When Pnma Ca2SiO4(010) on Immm CsS(011) is calculated with r2SCAN+rVV10, the W_sep is 0.671 J/m^2, the shortest film–substrate distance is 2.75 angstrom and the interfacial dipole is 0.488 eV.

We ran r2SCAN on a self-trapped hole in SrAs2O6 (P-31m) and found that its self-trapping energy is 0.89 eV, its height of the level above the top of the valence band is 2.20 eV, its lattice distortion energy is 1.31 eV and its hopping barrier is 0.22 eV.

We ran r2SCAN on Ca2Ir2Ge (calcium iridium germanide) (C2/c) and found that its optical reflectivity R at 450 nm is 43 %, its optical reflectivity R at 550 nm is 43 %, its optical reflectivity R at 633 nm is 40 % and its optical reflectivity R at 650 nm is 40 %.

We ran r2SCAN on the Fe-Co compound Fe4Co5 (I4/mmm) and found that its crystal elongation from the Wulff construction is 1.03, its flatness of the equilibrium crystal shape is 1, its mean specific surface energy of the Wulff polyhedron is 2.65 J/m^2, its formation energy at a particle size of 5 nm is 0.092 eV atom⁻¹ and its sphericity of the Wulff shape is 0.95.

When electrons in LaAgMo2O8 (I-4) is calculated with HSE06 with spin–orbit coupling, the 900 K Seebeck coefficient when doped to 1e+18 carriers per cubic centimeter is -736 μV K⁻¹, the 900 K Seebeck coefficient when doped to 1e+19 carriers per cubic centimeter is -537 μV K⁻¹, the 900 K Seebeck coefficient when doped to 1e+20 carriers per cubic centimeter is -339 μV K⁻¹ and the 900 K Seebeck coefficient when doped to 1e+21 carriers per cubic centimeter is -148 μV K⁻¹.

We ran mBEEF on the Y-Zn-Al compound Y2ZnAl (Fm-3m) and found that its average DOS within approximately ±0.2 eV of the Fermi level is 0.540 states/eV per atom and its average vF is 4.254 10⁵ m/s.

When PtAlCrO6 (platinum aluminum chromium oxide) (P42nm) is calculated with r2SCAN, the calculated bandgap is 0.00 eV.

We ran PET-MAD-S 1.6 (machine-learned potential) on Ca2Ta2O7 (calcium tantalum oxide) (Fd-3m) (ε_[111] = -0.8%, uniaxial) and found that its strain energy is 0.694 meV atom⁻¹ and its uniaxial tensile stress (negative in compression) is -2.175 GPa.

When the Sr-Pd-Ga compound Sr4Pd3Ga (Pmm2) is calculated with r2SCAN, the ε′(633 nm) is -3.5 and the imaginary relative permittivity (2nk) at 633 nm is 12.

We ran MS2 on BaPt2Sb2 (I4/mmm) (remark: doubtful: it includes the strain energy of another functional's geometry) and found that its enthalpy of formation is -0.74 eV atom⁻¹.

When Sr12As6N (R-3) is calculated with r2SCAN+rVV10, the rms band velocity at the Fermi level is 1.23 ×10⁵ m/s and the max. plasma freq. is 0.24 eV.

We ran HSE06 on a vacancy on the strontium sublattice (V(Sr)) in SrCaZnP2 (strontium calcium zinc phosphide) (Cmc21) and found that its E(0/2-) - E_VBM is 0.29 eV and its E_CBM - E(0/2-) is 0.71 eV.